First-principles data

Formula	Space group	System	Method	Remark	Result
CsKS	F-43m	-	r²SCAN	-	theoretical E_gap 2.4 eV
Au5AgBa6	Immm, orthorhombic	-	r²SCAN	-	formation energy -0.7 eV atom⁻¹
GaCo3 (100) surface	Pmmn, orthorhombic	terminated by GaCo3 over GaCo3	r²SCAN	-	Co magnetic moment (topmost sites, within atomic spheres) 1.90 Bohr magnetons
GaZnON	Pca21, orthorhombic	vacancy on the O sublattice (V_O), reservoirs: phases into which the host would decompose	r2SCAN with HSE06 band edges	further charges may be stable	formation energy ΔEf with the Fermi level at the center of the bandgap 1.21 eV
ZnAg2Zr	F-43m, cubic	-	r²SCAN	-	mean Bader charge on zirconium atoms 1.50 e; mean Bader charge on silver atoms -0.59 e; mean Bader charge on zinc atoms -0.33 e
Pd7LaAs2	I4/mmm, tetragonal	-	r²SCAN	-	formation energy -0.6 eV atom⁻¹
TaCrB	Pnma	-	r²SCAN	-	density of states at the Fermi level 0.36 per eV per atom
AuAg3S2	R32, rhombohedral	-	r²SCAN	-	electron effective mass m* 0.53 m_e
HgPbSeTe	P3m1, trigonal	in the unit cell of CdHgSeTe	HSE06	doubtful: a control may not isolate what it is meant to, or may not be quite as described	theoretical E_gap 0.4 eV
Tl2Fe3Ti	P4/mmm, tetragonal	-	PET-OMat-S (machine-learned potential)	-	lowest zone-centre optic mode frequency (negative when imaginary) 48.62 cm^-1
P2/c MgWO4(010) on Cmcm SnSe(010)	-	-	r2SCAN+rVV10 with HSE06 band edges	-	valence band offset of MgWO4 with respect to SnSe -3.65 eV; conduction band offset of MgWO4 with respect to SnSe 0.67 eV
CoSnO3	R3c	-	r2SCAN+U	-	hole eff. mass (ab plane) 4.8 m_e; hole eff. mass (c direction) 4.7 m_e